Computed values

TaON (Pbca)
functional: r2SCAN
shear modulus μ: 94 GPa
Young's modulus (Y): 251 GPa

RbBeCl3 (Cmc2_1)
functional: r2SCAN+rVV10
main component Vzz of the EFG tensor at Rb: 2.77 ×10²¹ V/m²
Rb-site field-gradient asymmetry parameter: 0.14
Rb quadrupolar coupling constant CQ (absolute value): 8.93 MHz
highest zero-field quadrupole resonance frequency of the Rb nuclei: 4.48 MHz
main component Vzz of the EFG tensor at Be: -0.30 ×10²¹ V/m²
Be-site field-gradient asymmetry parameter: 0.55

Ba2MoN2 (P4/nmm)
functional: r2SCAN
E_form: -0.51 eV atom⁻¹

Mo2RhPt (Pmm2)
functional: r2SCAN
main component Vzz of the EFG tensor at Rh: 1.53 ×10²¹ V/m²
Rh-site field-gradient asymmetry parameter: 0.64

Sr6HfO8 (Fm-3m), neutral Hf vacancy, hafnium-rich environment
functional: r2SCAN
formation energy: 16.37 eV

Ag2HgGeTe2S2 (Fmm2), electron carriers
functional: HSE06 + SOC
S at carrier concentration 1e+18 cm⁻³ and T = 900 K: -179 uV/K
S at carrier concentration 1e+19 cm⁻³ and T = 900 K: -217 uV/K
S at carrier concentration 1e+20 cm⁻³ and T = 900 K: -124 uV/K

C6H8NO3P (P2_1)
functional: r2SCAN+rVV10
energy separation ΔE to the next valence band: 0.08 eV

NaSrScCl6 (P-31c)
functional: r2SCAN+rVV10
E above hull: 32 meV atom⁻¹
cohesive energy: 4.23 eV atom⁻¹
mass density: 2.53 g/cc

Sr2Ti3O8 (C2/m), valence-band holes
functional: HSE06 + SOC
S at carrier concentration 1e+18 cm⁻³ and T = 300 K: 691 uV/K
S at carrier concentration 1e+19 cm⁻³ and T = 300 K: 492 uV/K
S at carrier concentration 1e+20 cm⁻³ and T = 300 K: 296 uV/K
S at carrier concentration 1e+21 cm⁻³ and T = 300 K: 118 uV/K

Ga2Al3P4As (Imm2)
functional: HSE06
distance from P to its farthest first-shell neighbor: 2.379 Å

KLiPO3F·H2O (P2_1/c)
functional: r2SCAN
2p-projected electron count per O site in the occupied bands: 5.1
DOS-weighted average of E − E_VBM over occupied O 2p states: -2.41 eV
2p-projected electron count per F site in the occupied bands: 5.6
DOS-weighted average of E − E_VBM over occupied F 2p states: -5.00 eV

Ba2LaTaO6 (C2/m), small hole polaron
functional: r2SCAN
self-trapping energy EST: 0.68 eV
energy level above the valence band maximum: 2.08 eV
structural distortion energy ΔE_dist: 1.40 eV

Ga2Te2S (Imm2)
functional: r2SCAN + SOC
valence-band spin-orbit splitting ΔSO: 0.56 eV
valence-band spin splitting: 7 meV
coefficient α of the SOC-induced valence-band spin splitting: 0.35 eV Å
spin splitting of the conduction band: 18 meV

Y6Ge2As3Te (C2/m)
functional: r2SCAN+rVV10
optical absorption per unit volume of a small spherical particle in water between 400 and 700 nm: 14 μm²/μm³
optical absorption per unit volume of a small spherical particle in water between 700 and 1350 nm: 9.3 μm²/μm³

V4Si2C (011) (Pbam)
functional: r2SCAN
vacuum work function: 3.73 eV

Na5InO4 (P2/m)
functional: HSE06
theoretical energy gap: 2.90 eV